DFT results

Q: What does r2SCAN+rVV10 give for RbCu2Sb2 in No. 139?
A: The density is 6.24 g/cm³, the energy above competing phases is 74 meV/atom, the cohesive energy is 3.10 eV/atom and the states at Fermi level is 0.26 per eV per atom.